DFT results

crystal  space group  system  functional  result
calcium zirconium sulfide  #62  calculated at 600 K  r2SCAN meta-GGA  intragranular κ_lat along the a axis (grain size 100 nm) 1.2 W/m-K; κL along b in a single 100 nm grain 1.7 W/m-K; c-axis κph within one 100 nm crystallite 0.86 W/m-K
V5W5Si6  #38  -  r2SCAN meta-GGA  worst-axis ρ0λ 29.7 ×10⁻¹⁶ Ω m²
Mg3NiO4  #221  uniaxial strain ε = -3% along [110]  MACE-MPA-0+D3(BJ) (machine-learned potential)  atomic volume 9.2 Å³ per atom
ZrNi2Sn  #194  -  DFT (PBEsol)  density of states within about 0.2 eV of the Fermi energy 0.686 states/eV per atom
LaCoRhAs2  #129  -  r2SCAN meta-GGA  imaginary part of the interband dielectric function at 0.5 eV 35; imaginary part of the interband dielectric function at 0.75 eV 29; imaginary part of the interband dielectric function at 1 eV 23; imaginary part of the interband dielectric function at 1.25 eV 28; imaginary part of the interband dielectric function at 1.5 eV 26; imaginary part of the interband dielectric function at 2 eV 15
LaRh2Si2P  #139  -  DFT (PBEsol)  lowest zone-centre optic mode frequency (negative when imaginary) -65.64 cm^-1
arsenic oxytrifluoride  #1  -  r2SCAN+rVV10  mean Bader atomic volume of arsenic 6.2 Å^3; mean Bader atomic volume of oxygen 14.2 Å^3; mean Bader atomic volume of fluorine 14.4 Å^3
Ta2VSi6  #21  -  r2SCAN meta-GGA  worst-axis ρ0λ 20.4 ×10⁻¹⁶ Ω m²
NaSbTe2  #166  -  r2SCAN meta-GGA  magnetic moment 0.00 Bohr magnetons per atom
BaPd2P2  #139  -  r2SCAN meta-GGA  density of states within about 0.2 eV of the Fermi energy 0.635 states/eV per atom; Drude ħω_p (rms average over x, y and z) 4.737 eV; ab-plane unscreened plasma frequency 5.503 eV; intraband plasma frequency ωp (E ∥ c) 2.597 eV; ⟨ρλ⟩ (orientational average) 12.34 10⁻¹⁶ Ω m²; basal-plane ρλ 9.317 10⁻¹⁶ Ω m²
Ga2SeS2  #109  calculated at 600 K  r2SCAN+rVV10  κph 1.9 W/m-K; κL (isotopically pure) 1.9 W/m-K; phonon thermal conductivity for a grain size of 100 nm 1.2 W/m-K; phonon thermal diffusivity Dph 1.1 mm²/s; isochoric heat capacity per unit volume 1.66 MJ/(m³ K); anharmonic linewidth/frequency (heat-capacity-weighted, %) 3.3
Hf2FeAl  #123  -  r2SCAN + SOC  orbital moment of Fe for c-axis magnetisation 0.057 μB; orbital moment per Fe atom (M ∥ a) 0.040 μB
ScGaSn  Cmcm  -  r2SCAN meta-GGA  imaginary part of the interband dielectric function at 3 eV 16; imaginary part of the interband dielectric function at 5 eV 9.1
LaPd4P2  #136  -  r2SCAN meta-GGA  worst-axis ρ0λ 18.9 ×10⁻¹⁶ Ω m²
CsGdS4  #125  -  r2SCAN+rVV10  average spin moment per Gd atom including induced moments 7 μB
Y3GaS6  #36  -  r2SCAN meta-GGA  formation energy relative to the convex hull 0.0 meV/atom; cohesive energy of the solid 5.31 eV per atom; theoretical density 3.83 g/cm^3